Calculated properties

Q: What does r2SCAN with HSE06's shift give for La0.44Zr0.32Al0.24O1.068N0.395 glass (remark: a learned potential made the glass)?
A: The calculated Tauc gap is 3.759 eV and the refractive index at 633 nm is 2.188.

Task: estimate the r2SCAN meta-GGA result for Y8C4O3 (space group C2/m).
Answer: mean Bader basin volume (Y) 15.0 Å³, mean Bader basin volume (C) 19.3 Å³ and mean Bader basin volume (O) 15.0 Å³

Task: estimate the r2SCAN meta-GGA result for Co2IrPt intermetallic (space group Cmcm).
Answer: formation energy -0.05 eV per atom

Q: What does r2SCAN meta-GGA give for Pd2TiIn (space group P4/mmm)?
A: The reflectance (450 nm) is 49 %, the reflectance (550 nm) is 49 %, the reflectance (633 nm) is 54 % and the reflectance (650 nm) is 55 %.

Q: What does DFT (PBEsol) give for WZnGa2 intermetallic (space group I-4m2) (remark: doubtful: differences from other cells or methods may come from unequal k-meshes, smearings or other settings)?
A: The elastic constant C44 is 96.33 GPa.

Q: What does DFT (PBEsol) give for In4GeS3 (space group I4/mmm) (pressurized to 1 GPa)?
A: The volume is 21.3 Å³ per atom.

Task: estimate the HSE06 + SOC result for electrons in Ag2S (space group Cmcm).
Answer: highest power factor over relaxation time (300 K) 9.8 ×10¹⁰ W/(m K² s), highest power factor over relaxation time (600 K) 35 ×10¹⁰ W/(m K² s) and highest power factor over relaxation time (900 K) 69 ×10¹⁰ W/(m K² s)

Q: What does r2SCAN meta-GGA give for the (211) face of CeCd intermetallic (space group P4/mmm) (top layer CeCd, then CeCd)?
A: The moment within spheres of topmost atoms (Ce) is 1.28 μB.